Simulation summary

| compound | symmetry | functional | result |
|---|---|---|---|
| orthorhombic Hf₂Zr₆Ta₂O₂₁ | Ima2, #46 | r2SCAN | unit cell volume (Z = 4) 1355 Å³ |
| Ra2CdO3 | Cmc21 | r²SCAN+rVV10 | volume of the unit cell (24 atoms) 496.1 Å³ |
| trigonal RuNiCu | P3m1, #156 | MACE-MPA-0 (machine-learned potential) | unit-cell volume (Z = 1) 37.05 Å³ |
| AuCuO | Cmme | PBE | unit-cell volume 189.4 Å³; number of formula units Z 4 |
| hexagonal WIrO₄ | P-6m2, #187 | PBE+D3(BJ) | volume of the conventional unit cell 71.45 Å³; number of atoms in the cell 6; volume per atom 11.91 Å³ |
| tetragonal Ti₂Pt₂InSb | I-42d, #122 | PET-OMat-S+D3(BJ) (machine-learned potential) | conventional cell volume (Z = 4) 467.0 Å³; volume per atom 19.46 Å³ |
| hexagonal NbZrRuC | P-6m2, #187 | PBEsol | unit cell volume 114.1 Å³; number of formula units Z 2; volume per atom 14.26 Å³ |
| rhombohedral Ca₅La₂O₆ | R-3m, #166 | r²SCAN0 | unit-cell volume (hexagonal axes, Z = 3) 633.4 Å³; volume per atom 16.24 Å³ |
| cubic perovskite CaFeO₃ | Pm-3m, #221 | MS-B86bl | cell volume V 54.24 Å³; number of formula units Z 1; volume per atom 10.85 Å³ |
| cubic Ca₆Si₂O | Fm-3m, #225 | r2SCAN | unit cell volume (36 atoms) 868.0 Å³ |
| cubic Sc₁₂Co₆Ge | Im-3, #204 | r2SCAN | cell volume V (Z = 2) 707.2 Å³ |
| monoclinic AgGeSiP₃ | Cm, #8 | r2SCAN | unit cell volume 241.6 Å³; number of formula units Z 2; volume per atom 20.13 Å³ |
| cubic Na₂LiMnF₆ | Fm-3m, #225 | PBEsol | cell volume V (40 atoms) 461.6 Å³; volume per atom 11.54 Å³ |
| AlSeCl | Pnma | r²SCAN+rVV10 | unit cell volume 308.5 Å³; number of formula units Z 4 |
| In4SeS5 | Pmmn | r²SCAN+rVV10 | unit cell volume 486.4 Å³; number of formula units Z 2; volume per atom 24.32 Å³ |
| tetragonal TaCo₆Ga | P4/mmm, #123 | SevenNet-0 (machine-learned potential) | volume of the conventional unit cell (Z = 1) 94.07 Å³ |
| TiCu4ZnIn2 | P4/mmm | r2SCAN | unit-cell volume (Z = 1) 118.7 Å³ |
| Ta2GeSi3 | P4mm | PBEsol | unit cell volume 88.58 Å³; number of formula units Z 1; volume per atom 14.76 Å³ |
| triclinic SrInO₂(NO₂) | P1, #1 | r2SCAN | cell volume V (Z = 3) 335.8 Å³ |
| trigonal GeSnS₃Se | P3m1, #156 | PBE+D3(BJ) | unit cell volume 129.3 Å³; number of formula units Z 1 |
| tetragonal Zn₄Hf₄BiSb₃ | I4mm, #107 | PBEsol | unit cell volume 498.4 Å³; number of atoms in the cell 24 |
| cubic Hf₄Os₃Si | Im-3m, #229 | r2SCAN | cell volume (16 atoms) 275.5 Å³; volume per atom 17.22 Å³ |
| orthorhombic Sc₂TiO₅ | Cmc2₁, #36 | MACE-MPA-0 (machine-learned potential) | cell volume V (Z = 4) 410.6 Å³ |
| Sc5Pt2 | C2/c | r2SCAN | conventional cell volume (Z = 4) 611.0 Å³ |